DFT results

formula  space group  functional  unit cell volume (hexagonal axes, 30 atoms) [Å³]
BiInSb₂S₆  R3m  r2SCAN+D3(BJ)-ATM  732.7